First-principles data

Zr2TiN (zirconium titanium nitride) (#194) was studied in hybrid DFT (HSE06), where its conventional cell volume equals 132.9 Å³ and its number of formula units Z equals 2. Within PET-OMAD-S (machine-learned potential), Ca3Cu2Be2P4 (calcium copper beryllium phosphide) (#164) is found to have a conventional cell volume (Z = 1) of 187.0 Å³ and a volume per atom of 17.00 Å³.